Zr2CrAg (P4/mmm) by AM05 (remark: doubtful: it includes the strain energy of another functional's geometry) → energy of formation 0.0 eV/atom
TaVPt2 (Cmmm) by r2SCAN → energy of formation -0.7 eV/atom
CsAcAu2Sb2 (P-3m1) by r²SCAN+rVV10 → states at Fermi level with spin-orbit coupling 0.11 per eV per atom
BaNb7O9 (P4/mmm) by BEEF-vdW → density of states within about 0.4 eV of the Fermi level 0.290 states/eV per atom
CsRb2K3F6 (C2/m) by r2SCAN → electrons per atom (filled shells, F 2p) 5.8, band centre from the valence band top (filled shells, F 2p) -0.42 eV
NaAlSe2S (Cm), on the lattice of NaTlSe2S by HSE06 → computed smallest direct gap 1.790 eV
MgZnNiTi3O9 (P3), at 600 K by r²SCAN+U → lattice thermal conductivity 3.3 W/(m K), isotopically pure lattice thermal conductivity 3.3 W/(m K), lattice thermal conductivity in 100 nm grains 2.8 W/(m K), lattice thermal diffusivity 0.88 mm²/s, isochoric heat capacity 3.73 MJ/(m³ K), heat capacity weighted anharmonic linewidth percent of frequency 5.5
LiVPO4 (Cmcm) by HSE06 → computed least direct gap 4.52 eV